Simulation summary

Formula & Symmetry & Method & Remark & Result \\
\hline
Ta$_{2}$Nb$_{2}$Mo$_{3}$Pt & Pmmm & SCAN+rVV10 & - & unit-cell volume (8 atoms) 130.8 Å³; volume per atom 16.35 Å³ \\
RbKBr$_{2}$F$_{2}$ & Cmcm & HSE06 hybrid DFT & - & unit cell volume 630.0 Å³; number of formula units Z 4 \\
Y$_{8}$As$_{3}$TeSe$_{4}$ & R$\bar{3}$m & r2SCAN+rVV10 & - & cell volume V (hexagonal axes, Z = 3) 1184 Å³ \\
SrCa$_{3}$Mg$_{4}$Si$_{8}$O$_{24}$ & P2 & r2SCAN+rVV10 & - & unit cell volume 440.4 Å³; number of formula units Z 1 \\
HfW & P2$_{1}$/m & GGA-PBEsol & - & unit cell volume 71.81 Å³; number of formula units Z 2 \\
Ag3NbO4 & P2/c & r2SCAN meta-GGA & - & volume of the conventional unit cell (Z = 2) 242.4 Å³ \\
CrPt$_{4}$CoP & P4/mmm & BEEF-vdW & doubtful & cell volume V (Z = 1) 104.5 Å³ \\
Ca2Pd9B5 & P3m1 & GGA-PBE & - & conventional cell volume 244.8 Å³; number of formula units Z 1 \\